Crystal; Space group; Method; Result
ScZrPt2; Amm2; r2SCAN; "bare plasma frequency ωpl 4.09 eV; vF,rms 4.57 ×10⁵ m/s; λ × ρ0 14.3 ×10⁻¹⁶ Ω m²; ωp,min 3.59 eV; plasma frequency along the direction where it is highest 4.46 eV; ρλ product along the best axis 12.8 ×10⁻¹⁶ Ω m²"
VTi₅Sb₂; P4̄m2; r2SCAN; "bare plasma frequency ωpl 2.40 eV; vF,rms 1.90 ×10⁵ m/s; λ × ρ0 17.4 ×10⁻¹⁶ Ω m²; ωp,min 2.37 eV; plasma frequency along the direction where it is highest 2.41 eV; ρλ product along the best axis 16.8 ×10⁻¹⁶ Ω m²"
CuPdSr₂Sb₂; P6̄m2; r2SCAN+rVV10; "bare plasma frequency ωpl 3.47 eV; vF,rms 7.43 ×10⁵ m/s; λ × ρ0 32.3 ×10⁻¹⁶ Ω m²; ωp,min 0.19 eV; plasma frequency along the direction where it is highest 4.25 eV; ρλ product along the best axis 21.7 ×10⁻¹⁶ Ω m²"
SnGaSr₂P; P2₁/m; r2SCAN+rVV10; "bare plasma frequency ωpl 0.42 eV; vF,rms 2.64 ×10⁵ m/s; λ × ρ0 872 ×10⁻¹⁶ Ω m²; ωp,min 0.22 eV; plasma frequency along the direction where it is highest 0.62 eV; ρλ product along the best axis 463 ×10⁻¹⁶ Ω m²"
Y8As3PSe3; R-3m; r2SCAN+rVV10; "bare plasma frequency ωpl 2.85 eV; vF,rms 3.94 ×10⁵ m/s; λ × ρ0 27.4 ×10⁻¹⁶ Ω m²; ωp,min 2.81 eV; plasma frequency along the direction where it is highest 2.93 eV; ρλ product along the best axis 26.6 ×10⁻¹⁶ Ω m²"
Sn₂RuSc; I4/mmm; r2SCAN; "bare plasma frequency ωpl 4.97 eV; vF,rms 6.96 ×10⁵ m/s; λ × ρ0 15.0 ×10⁻¹⁶ Ω m²; ωp,min 4.90 eV; plasma frequency along the direction where it is highest 5.11 eV; ρλ product along the best axis 12.7 ×10⁻¹⁶ Ω m²"
AuGe; Fddd; r2SCAN; "bare plasma frequency ωpl 8.02 eV; vF,rms 10.7 ×10⁵ m/s; λ × ρ0 8.75 ×10⁻¹⁶ Ω m²; ωp,min 7.34 eV; plasma frequency along the direction where it is highest 8.51 eV; ρλ product along the best axis 7.85 ×10⁻¹⁶ Ω m²"
GaAu₃Sr₃; C2/m; r2SCAN; "bare plasma frequency ωpl 2.97 eV; vF,rms 3.94 ×10⁵ m/s; λ × ρ0 24.4 ×10⁻¹⁶ Ω m²; ωp,min 2.04 eV; plasma frequency along the direction where it is highest 3.50 eV; ρλ product along the best axis 17.5 ×10⁻¹⁶ Ω m²"
Ga₄AgPd; Fddd; r2SCAN; "bare plasma frequency ωpl 6.82 eV; vF,rms 9.94 ×10⁵ m/s; λ × ρ0 11.4 ×10⁻¹⁶ Ω m²; ωp,min 6.43 eV; plasma frequency along the direction where it is highest 7.19 eV; ρλ product along the best axis 10.6 ×10⁻¹⁶ Ω m²"
ScZr4Te8; R-3m; r2SCAN+rVV10; "bare plasma frequency ωpl 3.21 eV; vF,rms 5.07 ×10⁵ m/s; λ × ρ0 25.4 ×10⁻¹⁶ Ω m²; ωp,min 2.10 eV; plasma frequency along the direction where it is highest 3.64 eV; ρλ product along the best axis 19.7 ×10⁻¹⁶ Ω m²"
Mg₃YLa₂; P4/mmm; r2SCAN; "bare plasma frequency ωpl 2.77 eV; vF,rms 2.90 ×10⁵ m/s; λ × ρ0 20.8 ×10⁻¹⁶ Ω m²; ωp,min 2.75 eV; plasma frequency along the direction where it is highest 2.79 eV; ρλ product along the best axis 20.5 ×10⁻¹⁶ Ω m²"
BiInCa₄; P4/mmm; r2SCAN; "bare plasma frequency ωpl 0.30 eV; vF,rms 1.88 ×10⁵ m/s; ωp,min 0.28 eV; plasma frequency along the direction where it is highest 0.32 eV"
CaHfBi; P4/nmm; r2SCAN+rVV10; "bare plasma frequency ωpl 2.78 eV; vF,rms 5.34 ×10⁵ m/s; λ × ρ0 34.4 ×10⁻¹⁶ Ω m²; ωp,min 0.74 eV; plasma frequency along the direction where it is highest 3.37 eV; ρλ product along the best axis 23.4 ×10⁻¹⁶ Ω m²"
Al₂Ni₃B₂; Cmmm; r2SCAN; "bare plasma frequency ωpl 4.91 eV; vF,rms 5.99 ×10⁵ m/s; λ × ρ0 12.8 ×10⁻¹⁶ Ω m²; ωp,min 4.40 eV; plasma frequency along the direction where it is highest 5.26 eV; ρλ product along the best axis 11.4 ×10⁻¹⁶ Ω m²"
Pd₅Ba₂Ge₄; Cmce; r2SCAN; "bare plasma frequency ωpl 2.62 eV; vF,rms 3.91 ×10⁵ m/s; λ × ρ0 30.1 ×10⁻¹⁶ Ω m²; ωp,min 2.03 eV; plasma frequency along the direction where it is highest 3.03 eV; ρλ product along the best axis 21.9 ×10⁻¹⁶ Ω m²"
CuNi₂Ca₄C₅; C2/m; r2SCAN; "bare plasma frequency ωpl 2.33 eV; vF,rms 4.32 ×10⁵ m/s; λ × ρ0 41.3 ×10⁻¹⁶ Ω m²; ωp,min 1.63 eV; plasma frequency along the direction where it is highest 2.99 eV; ρλ product along the best axis 27.7 ×10⁻¹⁶ Ω m²"
Ga₄Pt₅Ca₂; Fmmm; r2SCAN; "bare plasma frequency ωpl 3.79 eV; vF,rms 6.20 ×10⁵ m/s; λ × ρ0 23.3 ×10⁻¹⁶ Ω m²; ωp,min 2.54 eV; plasma frequency along the direction where it is highest 5.22 eV; ρλ product along the best axis 13.4 ×10⁻¹⁶ Ω m²"
ZrFeAl; Amm2; r2SCAN; "bare plasma frequency ωpl 2.38 eV; vF,rms 2.34 ×10⁵ m/s; λ × ρ0 22.3 ×10⁻¹⁶ Ω m²; ωp,min 2.25 eV; plasma frequency along the direction where it is highest 2.48 eV; ρλ product along the best axis 20.1 ×10⁻¹⁶ Ω m²"
BaCa3Pd; Cm; r2SCAN; "bare plasma frequency ωpl 2.02 eV; vF,rms 3.00 ×10⁵ m/s; λ × ρ0 38.9 ×10⁻¹⁶ Ω m²; ωp,min 1.77 eV; plasma frequency along the direction where it is highest 2.14 eV; ρλ product along the best axis 36.0 ×10⁻¹⁶ Ω m²"
RuCoY₂Si₂; P4̄m2; r2SCAN; "bare plasma frequency ωpl 3.24 eV; vF,rms 4.13 ×10⁵ m/s; λ × ρ0 20.0 ×10⁻¹⁶ Ω m²; ωp,min 3.13 eV; plasma frequency along the direction where it is highest 3.47 eV; ρλ product along the best axis 19.8 ×10⁻¹⁶ Ω m²"
Zn₄Ca₃Sr₂; P2₁/c; r2SCAN; "bare plasma frequency ωpl 2.52 eV; vF,rms 2.79 ×10⁵ m/s; λ × ρ0 23.7 ×10⁻¹⁶ Ω m²; ωp,min 2.30 eV; plasma frequency along the direction where it is highest 2.70 eV; ρλ product along the best axis 20.0 ×10⁻¹⁶ Ω m²"
Ni6GaGe; P4/mmm; r2SCAN; "bare plasma frequency ωpl 2.65 eV; vF,rms 2.08 ×10⁵ m/s; λ × ρ0 17.2 ×10⁻¹⁶ Ω m²; ωp,min 2.61 eV; plasma frequency along the direction where it is highest 2.68 eV; ρλ product along the best axis 17.1 ×10⁻¹⁶ Ω m²"
Sn₄Ca₃Sr₂; P2₁/c; r2SCAN; "bare plasma frequency ωpl 1.38 eV; vF,rms 1.71 ×10⁵ m/s; λ × ρ0 49.9 ×10⁻¹⁶ Ω m²; ωp,min 1.02 eV; plasma frequency along the direction where it is highest 1.53 eV; ρλ product along the best axis 41.9 ×10⁻¹⁶ Ω m²"
VHfGe; P4/nmm; r2SCAN; "bare plasma frequency ωpl 3.44 eV; vF,rms 4.25 ×10⁵ m/s; λ × ρ0 18.7 ×10⁻¹⁶ Ω m²; ωp,min 2.10 eV; plasma frequency along the direction where it is highest 3.95 eV; ρλ product along the best axis 14.4 ×10⁻¹⁶ Ω m²"
Pt₂Pd₃Mn; Cmmm; r2SCAN; "bare plasma frequency ωpl 4.46 eV; vF,rms 3.56 ×10⁵ m/s; λ × ρ0 10.5 ×10⁻¹⁶ Ω m²; ωp,min 3.40 eV; plasma frequency along the direction where it is highest 4.93 eV; ρλ product along the best axis 8.99 ×10⁻¹⁶ Ω m²"
Y₆Se₅S; C2/m; r2SCAN; "bare plasma frequency ωpl 2.48 eV; vF,rms 4.36 ×10⁵ m/s; λ × ρ0 37.7 ×10⁻¹⁶ Ω m²; ωp,min 2.17 eV; plasma frequency along the direction where it is highest 2.86 eV; ρλ product along the best axis 29.6 ×10⁻¹⁶ Ω m²"
SrSi (strontium monosilicide); Cmcm; r2SCAN; "bare plasma frequency ωpl 2.25 eV; vF,rms 3.62 ×10⁵ m/s; λ × ρ0 37.6 ×10⁻¹⁶ Ω m²; ωp,min 1.52 eV; plasma frequency along the direction where it is highest 2.61 eV; ρλ product along the best axis 30.2 ×10⁻¹⁶ Ω m²"
Sc4GeSe3; I4/mmm; r2SCAN; "bare plasma frequency ωpl 4.16 eV; vF,rms 5.74 ×10⁵ m/s; λ × ρ0 17.0 ×10⁻¹⁶ Ω m²; ωp,min 3.50 eV; plasma frequency along the direction where it is highest 4.45 eV; ρλ product along the best axis 15.2 ×10⁻¹⁶ Ω m²"
Ta6AlSn; Pm-3; r2SCAN; "bare plasma frequency ωpl 4.07 eV; vF,rms 2.81 ×10⁵ m/s; λ × ρ0 9.04 ×10⁻¹⁶ Ω m²"
Y₅Te₄Se; I4/mmm; r2SCAN+rVV10; "bare plasma frequency ωpl 3.78 eV; vF,rms 5.76 ×10⁵ m/s; λ × ρ0 21.9 ×10⁻¹⁶ Ω m²; ωp,min 1.18 eV; plasma frequency along the direction where it is highest 4.55 eV; ρλ product along the best axis 15.3 ×10⁻¹⁶ Ω m²"
MgSn2Sb2; Cmc21; r2SCAN+rVV10; "bare plasma frequency ωpl 2.79 eV; vF,rms 6.30 ×10⁵ m/s; λ × ρ0 42.5 ×10⁻¹⁶ Ω m²; ωp,min 1.87 eV; plasma frequency along the direction where it is highest 3.17 eV; ρλ product along the best axis 33.0 ×10⁻¹⁶ Ω m²"
Ca5Ga2; Ibam; r2SCAN; "bare plasma frequency ωpl 1.12 eV; vF,rms 2.48 ×10⁵ m/s; λ × ρ0 115 ×10⁻¹⁶ Ω m²; ωp,min 0.81 eV; plasma frequency along the direction where it is highest 1.26 eV; ρλ product along the best axis 85.1 ×10⁻¹⁶ Ω m²"